Simulation summary

formula; space group; case; theory; average lattice thermal conductivity at 600 K from the Boltzmann transport equation with a machine-learned potential [W/m-K]; BTE-calculated κ_latt in the direction of easiest heat flow at 600 K (ML interatomic potential) [W/m-K]; lowest principal lattice thermal conductivity (LTC) at 600 K from a phonon BTE calculation with a machine learning potential (MLP) [W/m-K]; κL anisotropy (max/min) at 600 K from the phonon BTE with an ML potential; isotopically pure mean κL at 600 K (MLIP, BTE) [W/m-K]; average fractional linewidth Γ/ω at T = 600 K from the phonon BTE with an ML potential [%]
Ba7Sr2Al6O18; Pnnm; temperature: 600; Boltzmann equation in PET-MAD, on a structure that the potential relaxed and DFT didn't; 1.13; 1.23; 1.05; 1.18; 1.13; 6.70